Computed values

crystal  space group  theory  electronic specific-heat coefficient γ [mJ/(mol K²)]
NiAg2CuSn4  C2/m  PBEsol+DMFT  7.080